Calculated properties

Crystal	Space group	System	measured	Method	Remark	Result
orthorhombic CsAg2Br3	Cmcm	-	-	SevenNet-0 (machine-learned potential)	-	K_0 9 GPa
(110)-oriented orthorhombic Nd3SbO7 surface	Cmcm	-	-	r2SCAN	-	surface formation energy 1.20 J/m²
orthorhombic CdP2 (cadmium diphosphide)	Pna2_1	interstitial hydrogen	-	HSE06	-	(-1/+1) transition level above the valence band 1.47 eV; (-1/+1) transition level below the conduction band 0.65 eV
tungstenite (tungsten(IV) sulfide)	P6_3/mmc	interstitial fluorine, at the allowed chemical potentials that minimize its formation energy	-	r2SCAN+rVV10 with HSE06 band edges	-	formation energy with the Fermi level at midgap 1.84 eV
C8H12N2O3	P-1	-	-	r2SCAN+rVV10 shifted to the HSE06 gap	-	index of refraction at 589 nm along a principal axis tilted 15° from a 1.51; index of refraction at 589 nm for light polarized 45° from the c-axis 1.92; refractive index at 589 nm in a direction 42° from the b axis 1.94
orthorhombic ScAgGa	Imm2	-	-	r2SCAN	doubtful: the average over energy may be far from the value at the Fermi level itself, and can even change the other way	density of electronic states g(E) within roughly 0.4 eV on either side of the Fermi level 0.504 states/eV per atom
monoclinic IrAsO5	C2/m	-	-	r2SCAN+rVV10	-	mass per unit volume 6.28 g/cm³; formation energy ΔE_cp relative to the most competing phases 176 meV atom⁻¹; atomisation energy per atom 4.44 eV per atom; DOS(E_F) 0.17 per eV per atom
hexagonal Sc2Ni2Te	P-6m2	-	-	r2SCAN	without LO-TO splitting	ω_max(Γ) 258 cm⁻¹
tetragonal Ni3Pt	I4/mmm	-	-	PBEsol	-	spin-resolved e-ph coupling parameter λ (minority spin) 0.42; minority-spin transport electron-phonon coupling constant 0.47
SnGe2Si	I-42d	-	-	r2SCAN	signs depend on the cell's orientation	piezoelectric constant d14 0.0 pC/N; piezoelectric constant d36 -0.6 pC/N
monoclinic Ba2GeAsN	P2_1/m	-	-	r2SCAN+rVV10	-	electron effective mass along b 0.11 m_0; effective mass m_n* for electrons 6° away from [10−1] 0.83 m_0; electron eff. mass (23° off the (100) normal) 1.5 m_0
Mg2TiTa2N6	C2/m	-	-	r2SCAN + SOC	The undoped crystal's own electrons and holes change the coefficient by 10 μV/K or more up to 10¹⁸ per cm³ at 900 K, and the second set's often at heavier doping and lower temperature too. Those values hang on the gap, and on giving electrons and holes the same relaxation time. r2SCAN usually makes a gap too narrow. HSE06 gives these bands a gap of 1.65 eV	intrinsic thermopower at 600 K 18 uV/K; intrinsic thermopower at 900 K -6 uV/K
monoclinic BaMg9Au3	C2/m	-	-	r2SCAN	-	density of states at the Fermi energy 0.46 per eV per atom
cubic dirubidium sulfide	-	-	-	r2SCAN+rVV10	without LO-TO splitting	ω_max(Γ) 155 cm⁻¹
rock-salt YN	Fm-3m	-	formation enthalpy = -71.5 kcal/mol (fcc, 298 K)	r2SCAN	-	ΔH_f -1.96 eV per atom
orthorhombic ScMg2Pt	Cmcm	-	-	r2SCAN	-	Mg quadrupolar coupling constant C_Q (absolute value) 6.96 MHz; Mg NQR frequency ν_NQR (highest line) 1.90 MHz